crystal  symmetry  theory  result
SnZnAuCuSe4  I-4  PET-MAD-S 1.6 (machine-learned potential)  volume of the unit cell 391.7 Å³; number of formula units Z 2; volume per atom 24.48 Å³
bcc Li  -  DFT-PBEsol  volume of the unit cell 40.21 Å³; number of atoms in the cell 2
Au3Pd3Nb2Mg4  I4/mmm  r2SCAN+D3(BJ)+SOC  volume of the unit cell 386.8 Å³; number of formula units Z 2; volume per atom 16.12 Å³
RhPt2Al3  P4/mmm  PET-MAD-S 1.6 (machine-learned potential)  volume of the unit cell (Z = 1) 84.45 Å³; volume per atom 14.08 Å³
Mg6Ge2Si  Immm  r2SCAN+rVV10  volume of the unit cell (18 atoms) 381.2 Å³
Bi2Si3S9  P63/m  DFT-PBEsol  volume of the unit cell (Z = 2) 718.7 Å³
LaAl6  Pm-3m  DFT-r2SCAN  volume of the unit cell (Z = 1) 218.8 Å³
SnNiSb  F-43m  N12  volume of the unit cell (Z = 4) 243.2 Å³
α-cristobalite SiO2  P41212  MACE-MPA-0+D3(BJ) (machine-learned potential)  volume of the unit cell (12 atoms) 168.1 Å³
Sn2IrCa  Cmcm  rev-vdW-DF2  volume of the unit cell 393.8 Å³; number of formula units Z 4
ScYO3  P3m1  WC  volume of the unit cell 60.72 Å³; number of formula units Z 1
ordered In0.5Al0.5P0.5As0.5  P3m1  DFT-r2SCAN  volume of the unit cell 96.98 Å³; number of atoms in the cell 4; volume per atom 24.24 Å³
Tc2LaKO6  P63/mmc  DFT-r2SCAN  volume of the unit cell 251.4 Å³; number of formula units Z 2
ZnBa2TeO6  Fm-3m  PET-OMat-S (machine-learned potential)  volume of the unit cell 564.2 Å³; number of formula units Z 4
SnHfO4  P2/c  DFT-PBEsol  volume of the unit cell (Z = 2) 165.9 Å³; volume per atom 13.82 Å³
ZrLa2MgO6  R-3  DFT-r2SCAN  volume of the unit cell (hexagonal axes, 30 atoms) 394.7 Å³